First-principles data

formula  symmetry  system  measured  method  result
NbWMoS6  No. 156  under uniaxial strain of +3% in the [11-20] direction  -  DFT-r2SCAN  calculated band gap 0.00 eV
Ru3S8  No. 148  -  -  DFT-r2SCAN  volume 16.6 Å³ per atom
TaCuGa  Amm2  -  -  DFT-r2SCAN  interband ε2 (0.5 eV) 60; interband ε2 (0.75 eV) 47; interband ε2 (1 eV) 45; interband ε2 (1.25 eV) 46; interband ε2 (1.5 eV) 34; interband ε2 (2 eV) 21
4H-carborundum  No. 186  -  density = 3.22 g/cm³ (4H, 298 K, from lattice parameters); SiC (3C, F-43m): smallest direct gap = 6.0 eV (298 K)  DFT-HSE06  calculated least direct gap 4.38 eV; density 3.24 g/cm³; energy above competing phases -276 meV/atom
MgV2O4  No. 1  -  -  r²SCAN+U  other spins edge below the valence band top 0.08 eV; other spins edge above the conduction band bottom 0.08 eV
NaLaCdCl6  No. 163  -  -  DFT-HSE06  calculated least direct gap 5.72 eV; calculated band gap with spin-orbit coupling 5.69 eV
RbNaPb2I6  No. 146  -  -  r²SCAN+rVV10  volume 44.1 Å³ per atom
NaZnP  No. 129  free holes  -  HSE06+SOC  Seebeck coefficient at 900 K (doping 1e+18 per cm³) 721 μV/K; Seebeck coefficient at 900 K (doping 1e+19 per cm³) 523 μV/K; Seebeck coefficient at 900 K (doping 1e+20 per cm³) 326 μV/K; Seebeck coefficient at 900 K (doping 1e+21 per cm³) 140 μV/K
ZnTiN2 (zinc titanium nitride)  No. 156  -  -  DFT-HSE06  calculated band gap 2.20 eV
LiNbO3-type magnesium titanium trioxide  No. 161  -  -  DFT-r2SCAN  largest longitudinal e 2.87 C/m²; largest longitudinal d 18.7 pC/N; largest shear d 37.4 pC/N; size of hydrostatic d 6.7 pC/N; largest longitudinal g 73.5 mV m/N; largest thickness coupling k2 14.6 %
amorphous Mg57Si43 oxide  -  -  -  a learned potential  density 2.700 g/cm³; number density 80.945 atoms/nm³; mean coordination of the cations 4.478
KCr(C2O4)2·2H2O  C2/m  -  -  r²SCAN+U  mean Bader basin volume (K) 21.2 Å³; mean Bader basin volume (Cr) 7.8 Å³; mean Bader basin volume (H) 1.5 Å³; mean Bader basin volume (C) 5.4 Å³; mean Bader basin volume (O) 16.7 Å³
Hf3TiSe7Te  No. 156  at the lattice parameters of Hf3ZrSe7Te  -  r²SCAN+rVV10  density of states within about 0.4 eV of the Fermi level 0.201 states/eV per atom
KV4O8  I4/m  -  -  DFT-HSE06  calculated least direct gap 1.78 eV; density 4.25 g/cm³; energy above competing phases 24 meV/atom
Ca2La2Co  No. 123  -  -  DFT-r2SCAN  shear modulus 16.9 GPa; Young's modulus 42.7 GPa; Poisson ratio 0.26; density 4.04 g/cm³; hydrostatic bulk modulus 29.8 GPa; universal anisotropy index 0.12
KTiO2  No. 166  -  -  DFT-r2SCAN  bulk modulus 113 GPa